Calculated properties

crystal; symmetry; theory; ρλ product along the least favorable axis [×10⁻¹⁶ Ω m²]
CrRu5Si4; P4/mmm; r²SCAN; 36.8